Calculated properties

formula; space group; method; result
C16H10N2OS; P-1, No. 2; r2SCAN+rVV10; "elastic stiffness constant C24 3.7 GPa; elastic stiffness constant C25 1.0 GPa; elastic stiffness constant C26 3.0 GPa; elastic stiffness constant C34 2.2 GPa; elastic stiffness constant C35 -2.4 GPa; elastic stiffness constant C36 -2.4 GPa"
Bi1 Na3 Nb2 O9; P-3m1, No. 164; PBEsol; effective mass of electrons 0.37 m0
B1 Ga4 P5; R3m, No. 160; HSE06; V/N 19 Å^3/atom
Mo1 O6 W1; P21/m, No. 11; r2SCAN+rVV10; "modulus of elasticity in shear 49 GPa; E-modulus 122 GPa"